| Crystal | Space group | Theory | States at the Fermi level [per eV per atom] |
|---|---|---|---|
| Y2Au3Al4Ge | P-4m2 | r²SCAN | 0.34 |
| hexagonal dysprosium(III) hydride | - | r²SCAN | 0.005 |
| InIr2Nb2 | P4/mbm, tetragonal | r²SCAN | 0.51 |
| Ni4TiHf2Si4 | Immm, orthorhombic | r²SCAN | 0.21 |
| AlCuMn | P4/nmm, tetragonal | r²SCAN | 0.38 |
| BiCrMg14 | Amm2, orthorhombic | r²SCAN | 0.36 |
| Bi4Ag2Ba3 | C2/m, monoclinic | r2SCAN+rVV10 | 0.083 |
| Sn4IrRhBa2 | Amm2, orthorhombic | r²SCAN | 0.43 |
| Ir2MgSc8 | C2/m, monoclinic | r²SCAN | 0.85 |
| Sc3Mg8 | R-3m | r²SCAN | 0.56 |
| Sc11Rh4In9 | Cmmm | r²SCAN | 0.44 |
| In4CuRhSc2 | Amm2, orthorhombic | r²SCAN | 0.41 |
| MoTa2Si6 | C222, orthorhombic | r²SCAN | 0.26 |
| PtRuTi2 | P4/mmm, tetragonal | r²SCAN | 1.02 |
| SrFeAgP | P4/nmm | r²SCAN | 0.34 |
| MnAu8In2 | C2/m | r²SCAN | 0.29 |